{"formula": "Mn2FeRu", "sg": "F-43m, No. 216", "xc": "DFT (r2SCAN)", "slope of ln(magnetic moment) vs. ln(volume)": 0.72}
{"formula": "Sr2CaGeN", "sg": "P4/mmm", "xc": "r²SCAN+rVV10", "plasma frequency [eV]": 2.59, "Fermi velocity vF (rms) [×10⁵ m/s]": 3.27, "product of electrical resistivity ρ and carrier mean free path λ [×10⁻¹⁶ Ω m²]": 25.8, "lowest plasma frequency ωp [eV]": 2.12, "largest principal plasma frequency [eV]": 3.34, "product of resistivity and electron mean free path along the most favourable axis [×10⁻¹⁶ Ω m²]": 14.5}
{"formula": "Li2MgTc2O6", "sg": "P21, No. 4", "xc": "DFT (r2SCAN)", "maximum local moment m_max [μB]": 1.30, "saturation magnetisation μ_0M_s [T]": 0.00}
{"formula": "Ti2MnNiSi2", "sg": "P21/m, No. 11", "case": "j: 0.8, double counting: fixed, bands: pbesol, kelvin: 600", "xc": "PBEsol+DMFT at 600 K with J = 0.8 eV and a fixed double counting, paramagnetic", "paramagnetic DMFT band gap [eV]": 0.0, "effective mass enhancement from dynamical mean-field theory": 2.68, "Sommerfeld coefficient γ per formula unit from DMFT [mJ/(mol K²)]": 36.3, "largest long-lived local moment along one axis in paramagnetic DMFT [μB]": 1.66, "max. local √⟨m_z²⟩ (DMFT) [μB]": 2.53}